Formula  Symmetry  Case  Theory  Result
orthorhombic Ho3Pt(001) surface  Pnma, #62  Pt-terminated, with Ho beneath  r²SCAN  tensile surface stress averaged over directions -0.1 N/m
triclinic NbV2O6  P1, #1  -  r²SCAN+U  calculated band gap 1.10 eV